First-principles data

* Cs2In2SiSe6 (space group I4/mcm, tetragonal): r²SCAN+rVV10 conventional cell volume 1482 Å³, number of atoms in the cell 44